DFT results

Li5CuSe3 (space group Imm2) by r2SCANh -> total magnetic moment 0.00 μB per formula unit
VFe2Rh (space group P4/mmm) by r²SCAN -> total magnetic moment 3.7 μB per formula unit
rock-salt TmAs (space group Fm-3m) by LDA (remark: other calculations of this phase find no net moment) -> total magnetic moment 1.56 μB per formula unit
Co₂Pt₃Ni₂ (space group I4mm, no. 107) by r²SCAN (remark: another spin order may be lower) -> total magnetic moment 6.52 μB per formula unit